First-principles data

With DFT-r2SCAN, we obtain for Cr2RuRh9 in P4/mmm a shortest Cr–Rh bond length of 2.65 Å, a Rh–Rh nearest-neighbor distance of 2.67 Å and a shortest Ru–Rh bond length of 2.67 Å. Calculations on Ni4Pd5Pt2 in C2/m with DFT-r2SCAN yield a Ni–Ni nearest-neighbor distance of 2.55 Å, a shortest Ni–Pt bond length of 2.56 Å and a shortest Ni–Pd bond length of 2.59 Å. Calculations on Ca2Pd in Pnma with DFT-r2SCAN yield a shortest Ca–Pd bond length of 2.95 Å. Calculations on ScCu2Ag in Fm-3m with DFT-r2SCAN yield a shortest Cu–Ag bond length of 2.71 Å and a shortest Sc–Cu bond length of 2.71 Å.